Computed values

When Ta3Rh in Fm-3m is calculated with vdW-DF-cx, the wavenumber of the lowest-lying optical phonon at the Brillouin zone centre (negative if imaginary) is 153.2 cm⁻¹.

When C2H5NS in P21/c is calculated with r2SCAN+rVV10, the n(S 3p) per atom summed over filled states is 4.4 and the VBM-referenced center of mass of the occupied S 3p partial DOS is -1.27 eV.

We ran HSE06 hybrid DFT on the (011) KC6HO4Cl2·2H2O surface in P21/c (H (out of CHO) termination above O (out of CHO), H2Cl (out of C2H2OCl), H, a half-occupied layer of O, C2O (out of C2H2OCl), HO, CH (out of CHO), C, 2 O, HO, C2HCl, CO (out of CHO) and KO, from the bulk band edges) and found that its CBM depth below vacuum is 4.14 eV.

When C13H15N3O2S in P-1 is calculated with r2SCAN+rVV10, the K/G is 2.43, the longitudinal wave velocity is 3.95 km/s, the shear sound velocity is 2.04 km/s, the average acoustic velocity is 2.28 km/s, the Debye temp. is 323 K and the minimum phonon thermal conductivity is 1.0 W/(m K).

We ran r2SCAN meta-GGA on VCrSi4 in C2/m and found that its mean Bader effective charge Q_B of V is 0.85 e, its mean Bader effective charge Q_B of Cr is 0.40 e and its mean Bader effective charge Q_B of Si is -0.31 e.

We ran r2SCAN meta-GGA on YPt2ZnAl in I-4m2 and found that its ρλ product along the least favorable axis is 16.3 ×10⁻¹⁶ Ω m².

When the Bi2O2Se (103) [I4/mmm]/CdS (110) [F-43m] heterointerface is calculated with r2SCAN+rVV10 with HSE06 band edges, the VBM of Bi2O2Se relative to CdS is 0.70 eV.

We ran r2SCAN+rVV10 on α-gallium germanium telluride and found that its mean vibrational wavenumber of the Ga sublattice is 166 cm⁻¹, its mean vibrational wavenumber of the Ge sublattice is 187 cm⁻¹ and its mean vibrational wavenumber of the Te sublattice is 108 cm⁻¹.